Simulation summary

formula	symmetry	case	method	remark	result
LaNi3Ga	Imma, orthorhombic	-	DFT (r2SCAN)	-	energy above hull 64 meV/atom; cohesive energy 4.53 eV/atom; states at Fermi level 0.53 per eV per atom; unenhanced Sommerfeld coefficient 6.30 mJ/(mol K²); density 7.60 g/cm³
TiAuAl	I4mm	(110) surface, 4.1 Å film	PBEsol+DMFT	-	electronic heat capacity coefficient γ 23.580 mJ/(mol K²)
Mg2RuGa3	R-3m, rhombohedral	-	PBEsol+DMFT	-	electronic heat capacity coefficient γ 4.866 mJ/(mol K²)
amorphous Bi0.69Al0.21Si0.1Ox	-	-	r²SCAN+rVV10	a learned potential made the glass	vibrational entropy at 300 K 2.97 k_B per atom; zero-point energy 63.3 meV/atom